formula; space group; method; result
Ir2PtNi; No. 119; AM05; "cell volume V 106.7 Å³; number of atoms in the cell 8"
NiP8; No. 12; DFT (r2SCAN); "cell volume V 649.1 Å³; number of formula units Z 4; volume per atom 18.03 Å³"
antiperovskite Ca3SnO; No. 221; DFT (LDA); "cell volume V 104.2 Å³; number of atoms in the cell 5"
ZnYScAl; No. 216; hybrid DFT (HSE06); cell volume V (Z = 4) 338.6 Å³
Sm2WSiO8; No. 82; DFT (r2SCAN); "cell volume V 294.2 Å³; number of formula units Z 2; volume per atom 12.26 Å³"
W4MoC5; No. 38; hybrid DFT (HSE06); "cell volume V 205.1 Å³; number of formula units Z 2"
NbW6Mo5; Immm; DFT-PBEsol; cell volume V (Z = 2) 375.9 Å³
IrMo4Al5; No. 123; hybrid DFT (HSE06); "cell volume V 148.4 Å³; number of atoms in the cell 10"
Sr3TiPbO7; No. 107; DFT (r2SCAN); "cell volume V (24 atoms) 344.1 Å³; volume per atom 14.34 Å³"
CsRbH2; No. 123; DFT (r2SCAN); "cell volume V 120.3 Å³; number of formula units Z 1; volume per atom 30.09 Å³"
Ti4GeSb2; No. 140; DFT (r2SCAN); "cell volume V 532.6 Å³; number of atoms in the cell 28"
Ti2GeO6; No. 136; DFT (r2SCAN); "cell volume V 181.1 Å³; number of atoms in the cell 18"
Y8Bi3SbS6; No. 187; PET-OMat-S (machine-learned potential); "cell volume V 511.6 Å³; number of atoms in the cell 18; volume per atom 28.42 Å³"
Zr2Si3C5; No. 119; MACE-MPA-0 (machine-learned potential); "cell volume V 252.9 Å³; number of formula units Z 2"
Au3GeS4; No. 121; MACE-MPA-0 (machine-learned potential); "cell volume V 357.5 Å³; number of formula units Z 2"
FeZrO4; I41/a; r2SCAN+U; "cell volume V 258.2 Å³; number of atoms in the cell 24"
Ca3PbSe4; No. 221; r2SCAN+rVV10; "cell volume V 213.9 Å³; number of formula units Z 1"
Ag2CoSiO4; No. 121; hybrid DFT (HSE06); "cell volume V 208.4 Å³; number of atoms in the cell 16; volume per atom 13.03 Å³"
Ti3Ru3Ge2Si; P-62m; DFT (r2SCAN); cell volume V (Z = 1) 131.1 Å³
SnGe5N8; F-43m; BEEF-vdW; "cell volume V (56 atoms) 610.3 Å³; volume per atom 10.90 Å³"
AgCuHgSnTe4; No. 82; optPBE-vdW; "cell volume V (Z = 2) 537.1 Å³; volume per atom 33.57 Å³"
Zr2Se; No. 58; r2SCAN+rVV10; "cell volume V 722.9 Å³; number of formula units Z 12; volume per atom 20.08 Å³"
TiAlN2; No. 156; PET-OMat-S (machine-learned potential); "cell volume V 91.96 Å³; number of atoms in the cell 8; volume per atom 11.50 Å³"
GeS2; No. 227; MACE-MPA-0 (machine-learned potential); cell volume V (Z = 16) 957.5 Å³